{"formula": "Ag2SiP2", "sg": "Ibam", "xc": "r2SCAN+rVV10", "volume of the conventional unit cell [Å³]": 373.2, "number of formula units Z": 4}
{"formula": "BaMgLa2O5", "sg": "No. 71", "xc": "PBEsol", "volume of the conventional unit cell [Å³]": 274.3, "number of atoms in the cell": 18}
{"formula": "ZrPd2Al", "sg": "No. 71", "xc": "r2SCAN", "volume of the conventional unit cell (Z = 2) [Å³]": 132.7}
{"formula": "Mn2PtGe", "sg": "No. 123", "xc": "SevenNet-0 (machine-learned potential)", "volume of the conventional unit cell (Z = 1) [Å³]": 59.27, "volume per atom [Å³]": 14.82}
{"formula": "Al5P2As3", "sg": "No. 119", "xc": "LDA", "volume of the conventional unit cell [Å³]": 427.2, "number of atoms in the cell": 20, "volume per atom [Å³]": 21.36}
{"formula": "Tl2TeCl4Br2", "sg": "No. 139", "xc": "r2SCAN", "volume of the conventional unit cell [Å³]": 549.3, "number of formula units Z": 2}
{"formula": "InGaP2", "sg": "Cmmm", "xc": "PBEsol+D3", "volume of the conventional unit cell [Å³]": 380.3, "number of formula units Z": 4}
{"formula": "La2PtNi3", "sg": "No. 166", "xc": "HISS", "volume of the conventional unit cell (hexagonal axes, Z = 3) [Å³]": 311.2, "volume per atom [Å³]": 17.29}
{"formula": "Ca2TiGeO6", "sg": "I4/m", "xc": "rigid-ion Morse (force field)", "volume of the conventional unit cell [Å³]": 217.5, "number of formula units Z": 2}
{"formula": "BiTeCl", "sg": "No. 186", "xc": "PBE+D3(BJ)", "volume of the conventional unit cell [Å³]": 194.3, "number of atoms in the cell": 6}
{"formula": "PbTi3O8", "sg": "No. 65", "xc": "PBEsol", "volume of the conventional unit cell [Å³]": 269.1, "number of formula units Z": 2}
{"formula": "Mg4GeSiO8", "sg": "No. 82", "xc": "MACE-MPA-0 (machine-learned potential)", "volume of the conventional unit cell [Å³]": 340.3, "number of formula units Z": 2}
{"formula": "Re3Si2Te6", "sg": "No. 163", "xc": "r2SCAN", "volume of the conventional unit cell [Å³]": 508.3, "number of atoms in the cell": 22}
{"formula": "CuVF6", "sg": "R-3", "xc": "HSE06", "volume of the conventional unit cell (hexagonal axes, 24 atoms) [Å³]": 319.0, "volume per atom [Å³]": 13.29}
{"formula": "α-SnS", "sg": "Pnma", "xc": "LDA", "volume of the conventional unit cell (Z = 4) [Å³]": 180.7}
{"formula": "Mg6SnZnSe8", "sg": "No. 12", "xc": "PBE", "volume of the conventional unit cell [Å³]": 692.5, "number of atoms in the cell": 32}
{"formula": "Sr4Zn2SbAsBi2", "sg": "No. 8", "xc": "PBE0", "volume of the conventional unit cell [Å³]": 650.5, "number of formula units Z": 2}
{"formula": "SmAuAs2", "sg": "No. 62", "xc": "r2SCAN", "volume of the conventional unit cell [Å³]": 342.1, "number of formula units Z": 4}
{"formula": "gamma-InSe", "xc": "SevenNet-l3i5+D3(BJ) (machine-learned potential)", "volume of the conventional unit cell (hexagonal axes) [Å³]": 357.4, "number of formula units Z": 6}
{"formula": "Mg2RuH2", "sg": "No. 139", "xc": "r2SCAN", "volume of the conventional unit cell (Z = 2) [Å³]": 111.9}
{"formula": "Ta3W2Ru", "sg": "No. 65", "xc": "PET-OMat-S (machine-learned potential)", "volume of the conventional unit cell [Å³]": 400.7, "number of atoms in the cell": 24}
{"formula": "ScMn2", "sg": "No. 63", "xc": "r2SCAN", "volume of the conventional unit cell [Å³]": 415.2, "number of atoms in the cell": 24, "volume per atom [Å³]": 17.30}
{"formula": "Y2ScGaN4", "sg": "No. 99", "xc": "PET-OMAD-S (machine-learned potential)", "volume of the conventional unit cell [Å³]": 100.6, "number of atoms in the cell": 8, "volume per atom [Å³]": 12.57}
{"formula": "CaZn", "sg": "Pm-3m", "xc": "r2SCAN+rVV10", "volume of the conventional unit cell (Z = 1) [Å³]": 48.04, "volume per atom [Å³]": 24.02}
{"formula": "alpha-ZnC2O4·2H2O", "xc": "r2SCAN+rVV10", "volume of the conventional unit cell [Å³]": 463.3, "number of formula units Z": 4}
{"formula": "IrRh4", "sg": "No. 87", "xc": "PET-OMAD-S (machine-learned potential)", "volume of the conventional unit cell [Å³]": 135.9, "number of atoms in the cell": 10}
{"formula": "CaRu2As2", "sg": "No. 139", "xc": "PET-OMAD-S (machine-learned potential)", "volume of the conventional unit cell [Å³]": 177.4, "number of atoms in the cell": 10}
{"formula": "In2PAs", "sg": "Pmm2", "xc": "MACE-MPA-0+D3(BJ) (machine-learned potential)", "volume of the conventional unit cell [Å³]": 108.9, "number of atoms in the cell": 4}
{"formula": "anti-K2NiF4-type Ca4Bi2O", "xc": "r2SCAN", "volume of the conventional unit cell (14 atoms) [Å³]": 370.2, "volume per atom [Å³]": 26.44}
{"formula": "FeF4", "sg": "No. 109", "xc": "HSE06", "volume of the conventional unit cell [Å³]": 256.4, "number of formula units Z": 4, "volume per atom [Å³]": 12.82}
{"formula": "Be2Ga4Sn2SiO14", "sg": "No. 4", "xc": "HSE06", "volume of the conventional unit cell (46 atoms) [Å³]": 472.4}
{"formula": "Y2NiGe", "sg": "No. 38", "xc": "r2SCAN", "volume of the conventional unit cell [Å³]": 173.4, "number of atoms in the cell": 8}